Crystal, Space group, System, Theory, Remark, Result
tetragonal InGaP₂(100) [zincblende (110)]/hexagonal InGaO₃(11-20) interface, -, -, r²SCAN+rVV10 with HSE06 band edges, -, valence band offset ΔE_v (positive if lower in InGaO₃) 2.54 eV; conduction band offset ΔE_c (positive if lower in InGaO₃) 1.03 eV
Al₂(HPO₃)₃, P6₃/m, -, r²SCAN, -, hole eff. mass (ab plane) 29 m_e; hole effective mass along the c axis 3.4 m_e
pyrite-type GeN2, Pa-3, -, LDA, -, atomic volume 8.3 Å³/atom
Rb₃AuGe₄, Pmmn, -, r²SCAN, -, C44 8.0 GPa; C55 6.0 GPa; C66 8.4 GPa
RuIn₃, P4₂/mnm, -, r²SCAN, -, mass-specific isochoric heat capacity at 298 K 0.215 J/g·K
Pb₅I₂F₈, R3m, -, r²SCAN+rVV10 and r²SCAN, -, average electronic dielectric constant 4.42
Ta3W2Ni4, I4/mmm, compare: mixture, BEEF-vdW, -, BEEF-vdW formation energy -0.235 eV/atom; BEEF-vdW ensemble spread in E_form 0.029 eV/atom; spread in the energy relative to the mixture of competing phases 11 meV/atom; fraction of ensemble samples in which its formation from the competing phases is energetically favourable 8 %
Zr₈O₇Se₈S, R3, -, r²SCANh, -, theoretical VBM–CBM gap 2.53 eV
Ru₂TiAl, P4/mmm, -, r²SCAN, -, bulk modulus K 226 GPa
Mg₃Hf₂In₃, Pmmm, -, r²SCAN, -, intensity reflection coefficient at 450 nm 52 %; intensity reflection coefficient at 550 nm 58 %; intensity reflection coefficient at 633 nm 56 %; intensity reflection coefficient at 650 nm 56 %
PdCu₈, I4/mmm, -, GGA-PBEsol, -, density of states within about 0.2 eV of the Fermi energy 0.302 states/eV per atom
Ta₈Pd, I4/mmm, -, r²SCAN, -, density of states at the Fermi level with spin-orbit coupling 0.69 per eV per atom
MgCdS2, P-4m2, holes, r²SCAN + spin-orbit coupling, -, "Seebeck coefficient (1e+18 cm⁻³ doping, 300 K) 602 μV K⁻¹; Seebeck coefficient (1e+19 cm⁻³ doping, 300 K) 406 μV K⁻¹; Seebeck coefficient (1e+20 cm⁻³ doping, 300 K) 224 μV K⁻¹; Seebeck coefficient (1e+21 cm⁻³ doping, 300 K) 95 μV K⁻¹"
Cs₂InH₅, P4/mmm, "+2% strain along the [110] axis, no transverse cell relaxation", HSE06, -, theoretical VBM–CBM gap 2.51 eV
(NH₄)₂NaFeF₆, Fm-3m, -, HSE06, -, high-frequency relative permittivity 2.13; optical index n 1.46; birefringence magnitude 0.000; reflectance R (hν < E_g) 0.035; electronic contribution to the polarizability 10.1 Å³ per formula unit
Pd₆Au₂In, C2/m, -, r²SCAN, -, DOS at the Fermi level 0.61 per eV per atom
C₂H₄N₄O₂S₂, P2₁/c, -, r²SCAN+rVV10 shifted to the HSE06 gap, -, long-wavelength refractive index 1.80; high-frequency relative permittivity 3.25; refractive index at a wavelength of 589 nm 1.85; static electronic birefringence 0.125; birefringence Δn at 589 nm 0.119; constringence 23
CrVS₄, P-6m2, -, HSE06, -, theoretical direct band gap 0.86 eV
Sc2Te3, C2/m, -, r²SCAN + spin-orbit coupling, "The undoped crystal's own electrons and holes change the coefficient by 10 μV/K or more up to 10¹⁹ per cm³ at 300 K, up to 10²⁰ at 600 K and up to 10²⁰ at 900 K, and the second set's often at heavier doping and lower temperature too. Those values, of which some even have their sign reversed, hang on the overlap, and on giving electrons and holes the same relaxation time. r2SCAN can close a real gap. HSE06 gives these bands a gap of 0.22 eV", intrinsic Seebeck coefficient along the direction of highest electrical conductivity at 300 K -21 μV K⁻¹; intrinsic Seebeck coefficient along the direction of highest electrical conductivity at 600 K -22 μV K⁻¹; intrinsic Seebeck coefficient along the direction of highest electrical conductivity at 900 K -19 μV K⁻¹; intrinsic Seebeck coefficient along the second most conductive axis at 300 K -26 μV K⁻¹; intrinsic Seebeck coefficient along the second most conductive axis at 600 K -13 μV K⁻¹; intrinsic Seebeck coefficient along the second most conductive axis at 900 K -5 μV K⁻¹
monoclinic HfO₂, P2₁/c, C substituting for O adjacent to N substituting for O (CO–NO), HSE06, C_O–N_O(+7) may not be converged; the host may rearrange around C_O–N_O(+5); a level of C_O–N_O may be missing, transition level ε(7+/5+) measured from the VBM 0.23 eV; transition level ε(7+/5+) measured down from the CBM 5.46 eV
TiMo, Pm-3m, (1 1 0) surface plane, r²SCAN, -, γ_surf 2.22 J/m^2
VWCoIr, Pmmm, -, r²SCAN, -, shortest V–Ir bond length 2.64 angstrom; shortest W–Co bond length 2.64 angstrom
Li₈TaNb₇O₂₄, R3, "Mn substituting for Li (MnLi), 3a position with (x, y, z) = (0, 0, 0.5)", r²SCAN with HSE06 band edges, further charges may be stable, transition level ε(5+/3+) measured from the VBM 0.56 eV; transition level ε(5+/3+) measured down from the CBM 4.48 eV; transition level ε(3+/2+) measured from the VBM 2.80 eV; transition level ε(3+/2+) measured down from the CBM 2.24 eV
KSr₂InBr₆, R3, -, HSE06, -, theoretical VBM–CBM gap 4.27 eV